[r²SCAN+rVV10] Hf2RbSe6 in Immm: volume of the unit cell (18 atoms) = 454.3 Å³, volume per atom = 25.24 Å³
[B3LYP] double perovskite lanthanum nickel manganite in P21/c: conventional cell volume = 240.4 Å³, number of formula units Z = 2
[PET-OMAD-S+D3(BJ) (machine-learned potential)] GaInP2 in Fdd2: conventional cell volume = 702.8 Å³, number of formula units Z = 8
[HSE06+D3(BJ)] Hf2ZrSe4Te2 in P3m1: unit cell volume (9 atoms) = 226.3 Å³
[PBE] Al8Mn4Ca in I4/mmm: unit cell volume (Z = 2) = 397.5 Å³
[SevenNet-0 (machine-learned potential)] CoTe in P63/mmc: cell volume = 70.04 Å³, number of atoms in the cell = 4, volume per atom = 17.51 Å³
[BEEF-vdW] AuLa in Pm-3m: unit cell volume (2 atoms) = 55.49 Å³, volume per atom = 27.74 Å³
[rev-vdW-DF2] orthorhombic silicon diselenide: unit cell volume = 331.9 Å³, number of atoms in the cell = 12
[r²SCAN+U] Li15CuNi4P8O32 in P1: cell volume (Z = 1) = 645.0 Å³
[r2SCAN] delafossite CuBO2: volume of the unit cell (hexagonal axes, Z = 3) = 90.12 Å³
[PBE+U] Zr2NiO5 in Cmcm: cell volume (32 atoms) = 436.8 Å³
[HSE06] CdZn3RhSc in R3m: volume of the unit cell (hexagonal axes, 18 atoms) = 285.8 Å³
[HSE06] ZnNiCo2N in P4/mmm: unit cell volume (5 atoms) = 54.28 Å³
[r²SCAN+rVV10] AlTaWO7 in P21/c: unit cell volume = 429.6 Å³, number of formula units Z = 4
[PBE] ScTiCrB6 in Pmma: cell volume V (18 atoms) = 159.1 Å³
[PBEsol] Fe3MgC in Pm-3m: unit cell volume = 53.88 Å³, number of atoms in the cell = 5
[PBEsol+D3(BJ)] GeC in P-6m2: volume of the unit cell = 21.71 Å³, number of atoms in the cell = 2
[r2SCAN] ZnCdSe2 in P-4m2: conventional cell volume = 102.2 Å³, number of formula units Z = 1
[r²SCANh] SiH2S3 in Cmc21: unit cell volume (24 atoms) = 465.8 Å³
[r2SCAN] Pd2As in P-62m: conventional cell volume (Z = 3) = 140.7 Å³
[r2SCAN] PdY2Se in R-3m: unit-cell volume (hexagonal axes, Z = 3) = 293.3 Å³
[r2SCAN] Al3PtZr3 in Cmcm: unit cell volume = 527.0 Å³, number of atoms in the cell = 28, volume per atom = 18.82 Å³
[SevenNet-l3i5 (machine-learned potential)] RuCrTi2N4 in P-6m2: unit cell volume = 77.48 Å³, number of atoms in the cell = 8, volume per atom = 9.685 Å³
[r2SCAN] Mg8PtZn2 in C2/m: unit cell volume = 424.2 Å³, number of atoms in the cell = 22
[r2SCAN] Mo3Ge2Sn in P3m1: unit cell volume = 253.6 Å³, number of atoms in the cell = 12
[MEAM (force field)] NiCu in P-6m2: volume of the unit cell (2 atoms) = 22.73 Å³
[r2SCAN] Pd3Pt2Sb in Cmmm: unit-cell volume = 189.8 Å³, number of atoms in the cell = 12, volume per atom = 15.82 Å³
[rev-vdW-DF2] ZrSeTe in P3m1: volume of the conventional unit cell = 82.80 Å³, number of formula units Z = 1, volume per atom = 27.60 Å³
[r²SCAN+rVV10] Ru2P2Se in Pnma: conventional cell volume (20 atoms) = 306.4 Å³, volume per atom = 15.32 Å³
[PBE] YTi2NbO8 in I-4: unit cell volume (Z = 2) = 269.9 Å³
[PBEsol] CuAgBa2Te2F2 in P-4m2: conventional cell volume = 184.0 Å³, number of atoms in the cell = 8
[r2SCAN] Yb2NiH in Cmcm: unit-cell volume = 295.4 Å³, number of formula units Z = 4, volume per atom = 18.46 Å³